{"compound": "triclinic La5NiRe3O16", "space_group": "P-1", "method": "HSE", "calculated least direct gap [eV]": 1.46}
{"compound": "triclinic C14H15NO4", "space_group": "P-1", "method": "r²SCAN+rVV10", "calculated least direct gap [eV]": 2.38}
{"compound": "trigonal SbTeAt", "space_group": "P3m1", "method": "HSE", "calculated least direct gap [eV]": 1.04, "calculated band gap with spin-orbit coupling [eV]": 0.32, "calculated least direct gap with spin-orbit coupling [eV]": 0.32}
{"compound": "monoclinic K2UB2O7", "space_group": "C2/c", "method": "HSE", "calculated least direct gap [eV]": 4.25, "calculated band gap with spin-orbit coupling [eV]": 4.06, "calculated least direct gap with spin-orbit coupling [eV]": 4.06}
{"compound": "spinel zinc gallate", "method": "r²SCAN", "calculated least direct gap [eV]": 3.42}
{"compound": "orthorhombic CsKAu2Se2", "space_group": "Amm2", "method": "r²SCAN+rVV10", "calculated least direct gap [eV]": 2.33, "calculated band gap with spin-orbit coupling [eV]": 1.89}
{"compound": "monoclinic Ba2Zn2(PO4)2(TeO3)", "space_group": "P21/c", "method": "HSE", "calculated least direct gap [eV]": 5.69, "calculated band gap with spin-orbit coupling [eV]": 5.59, "calculated least direct gap with spin-orbit coupling [eV]": 5.65}
{"compound": "KPa2O5F", "space_group": "P4/mmm", "method": "HSE", "calculated least direct gap [eV]": 5.19, "calculated band gap with spin-orbit coupling [eV]": 4.32, "calculated least direct gap with spin-orbit coupling [eV]": 4.72}
{"compound": "monoclinic K4MnAs2S8", "space_group": "P2/c", "method": "HSE", "calculated least direct gap [eV]": 2.95}
{"compound": "triclinic barium pyroarsenate (Ba2As2O7)", "space_group": "P-1", "method": "PBE0", "calculated least direct gap [eV]": 6.38, "calculated band gap with spin-orbit coupling [eV]": 6.36, "density [g/cm³]": 4.76, "energy above competing phases [meV/atom]": -19}
{"compound": "monoclinic SrGeMoO5", "space_group": "C2/c", "method": "HSE", "calculated least direct gap [eV]": 1.29}
{"compound": "tetragonal Ba2AlO3F", "space_group": "P4/nmm", "method": "HSE", "calculated least direct gap [eV]": 5.04, "calculated band gap with spin-orbit coupling [eV]": 4.46}
{"compound": "tetragonal BaLa2CuO5", "space_group": "I4/mcm", "method": "HSE", "calculated least direct gap [eV]": 2.62}
{"compound": "monoclinic CaTe2O5", "space_group": "P21/c", "method": "HSE", "calculated least direct gap [eV]": 4.96, "calculated band gap with spin-orbit coupling [eV]": 4.84, "density [g/cm³]": 4.45, "energy above competing phases [meV/atom]": -19}
{"compound": "orthorhombic NiRh2F11", "space_group": "Iba2", "method": "HSE", "calculated least direct gap [eV]": 0.38}
{"compound": "orthorhombic Cu2Al2Te3Se", "space_group": "P2221", "method": "HSE", "calculated least direct gap [eV]": 2.08, "density [g/cm³]": 5.10, "energy above competing phases [meV/atom]": 13}
{"compound": "tetragonal In2SnSe", "space_group": "I-42d", "method": "GW (G0W0@HSE06)", "calculated least direct gap [eV]": 0.12, "quasiparticle weight at valence top": 0.73, "quasiparticle weight at conduction bottom": 0.75}
{"compound": "tetragonal PmNpO4", "space_group": "P4/mbm", "method": "HSE", "remark": "4f levels left out", "calculated least direct gap [eV]": 2.99}
{"compound": "monoclinic Cu2Ga2Te3S", "space_group": "C2", "method": "HSE", "calculated least direct gap [eV]": 1.48}
{"compound": "orthorhombic CuHgSeBr", "space_group": "Pmma", "method": "HSE", "calculated least direct gap [eV]": 1.82, "calculated band gap with spin-orbit coupling [eV]": 1.83, "calculated least direct gap with spin-orbit coupling [eV]": 1.83}
{"compound": "rhombohedral Na3Sc3TeSe8", "space_group": "R-3m", "method": "r²SCAN+rVV10", "calculated least direct gap [eV]": 1.75, "calculated band gap with spin-orbit coupling [eV]": 1.51}
{"compound": "orthorhombic LiAl5S8", "space_group": "Pmma", "method": "r²SCAN", "calculated least direct gap [eV]": 2.58}
{"compound": "PtSnS", "space_group": "Pca21", "method": "HSE", "calculated least direct gap [eV]": 1.23, "calculated band gap with spin-orbit coupling [eV]": 1.03, "calculated least direct gap with spin-orbit coupling [eV]": 1.22}
{"compound": "rhombohedral Ba3LaInO6", "space_group": "R-3c", "method": "HSE", "calculated least direct gap [eV]": 4.56, "calculated band gap with spin-orbit coupling [eV]": 4.56}